Calculated properties

Formula & Symmetry & Method & Shortest phase-matched harmonic [nm] & Birefringence at 1064 nm & Walk-off of the best phase-matched direction at 1064 nm [degrees] \\
\hline
ordered Hf$_{0.875}$Zr$_{0.125}$O$_2$ & P1 & crystal optics for second-harmonic generation (r2SCAN's bands, shifted to HSE06's gap) & 436 & 0.048 & 1.0 \\